DFT results

wurtzite magnesium telluride / PET-MAD-S 1.6 (machine-learned potential) / unit-cell volume (Z = 2): 135.3 Å³
tetragonal SrPbBi$_2$ (#123) / r²SCAN+rVV10 / unit-cell volume (Z = 1): 126.3 Å³
zirconium carbosulfide MAX phase / PET-OMat-S (machine-learned potential) / unit-cell volume: 124.2 Å³ / number of atoms in the cell: 8 / volume per atom: 15.52 Å³
rhombohedral Mg$_2$LaAu$_4$Zn (#166) / r2SCAN meta-GGA / unit-cell volume (hexagonal axes, Z = 3): 483.0 Å³